1. Xe (Fm3̄m, No. 225): PBE0-1/3 calculated minimum direct band gap 8.734 eV [experiment: Xe (solid, Fm-3m): band gap = 9.33 eV]
2. ScNiZn₄ (P6̄m2, No. 187), lattice parameters set to YNiZn₄ values: AM05 near-Fermi-level density of states (DOS, window half-width ≈ 0.2 eV) 0.581 states/eV per atom
3. glassy In₄₀O₆₀ (at.%), Ge at the In position, mean across sites: DFT-r2SCAN (remark: the same calculation in HSE06 failed its lab check; a learned potential made the glass; only 1 of 6 sites gave a value) donor level (+1/0) above Ev 2.23 eV, acceptor level (0/-1) above Ev 1.28 eV, transition level (+1/-1) above Ev 1.76 eV
4. Na5OsO6 (C2/m): DFT-r2SCAN average phonon frequency of the Na atoms 216 cm^-1, average phonon frequency of the Os atoms 194 cm^-1, average phonon frequency of the O atoms 423 cm^-1
5. enstatite (MgSiO₃), Li at the Mg position, 8c position, (x, y, z) = (0.14, 0.12, 0.51), growth chemical potentials minimizing the defect's E_form: r²SCAN with HSE06 band edges (remark: further charges may be stable) defect formation energy of the 0 charge state for EF at the valence band edge 1.23 eV, defect formation energy of the -1 charge state for EF at the valence band edge 3.28 eV
6. Ti₃N₂S (P6₃/mmc, No. 194): DFT-r2SCAN 3d-projected local density of states at the Fermi level per eV per titanium atom 0.56, 2p-projected local density of states at the Fermi level per eV per nitrogen atom 0.074, 3p-projected local density of states at the Fermi level per eV per sulfur atom 0.070
7. (Ga₀.₇₅Ag₀.₂₅)₂O₃ (C2/m, No. 12), random solid solution: DFT-r2SCAN (remark: The cell didn't keep the structure that is given, since its atoms moved up to 0.9 Å from their sites, so its values are those of a distorted form) ΔE_mix 58.2 meV atom⁻¹, alloy interaction parameter 0.775 eV per shared site, net spin magnetic moment per atom 0.03 μB/atom, mass density 6.18 g/cm3, volume expansion relative to Vegard's rule 0.1 %
8. Au₈SnSb₆ (P1̄, No. 2): DFT-r2SCAN density of states at the Fermi level 0.31 per eV per atom
9. CeCoGa5 (P4/mmm): DFT-r2SCAN 5d-projected local density of states at the Fermi level per eV per cerium atom 0.31, 4f-projected local density of states at the Fermi level per eV per cerium atom 1.36, 3d-projected local density of states at the Fermi level per eV per cobalt atom 0.61, 4s-projected local density of states at the Fermi level per eV per gallium atom 0.042, 4p-projected local density of states at the Fermi level per eV per gallium atom 0.20
10. CaAuF6 (P-1): DFT-HSE06 calculated bandgap 2.5 eV
11. SrMg₈Zn₄ (I4/mmm, No. 139): DFT-r2SCAN Zn 3d PDOS per atom integrated over occupied states 10, mean energy of the filled zinc 3d states measured from the Fermi level -7.47 eV
12. BaZn₂Ge₂ (I4/mmm, No. 139), (114) slab: DFT-r2SCAN WF 3.5 eV